{"compound": "ScPaS4", "space_group": "C2/m", "method": "r2SCAN+rVV10 shifted to the HSE06 gap", "calculated absorption threshold measured from the band-gap energy [eV]": 0.29, "optical absorption edge at 10 μm⁻¹ (direct transitions only) [eV]": 3.11, "direct-transition absorption coefficient α(589 nm) [per μm]": 0.00, "photovoltaic efficiency limit of a 0.5 μm film from direct optical transitions [%]": 8.1}
{"compound": "RbCaGaTe3", "space_group": "Cmcm", "method": "r2SCAN+rVV10", "formation energy [eV/atom]": -1.17}
{"compound": "PtNi2Co3", "space_group": "P4/mmm", "method": "PBEsol", "magnetization M [μ_B/atom]": 1.14}
{"compound": "SbVO4", "space_group": "P21/c", "method": "PBEsol+DMFT", "remark": "not the ground state", "max. long-lived d moment (PM state) [μB]": 1.924, "maximum short-time (τ = 0) d-shell moment [μB]": 2.149}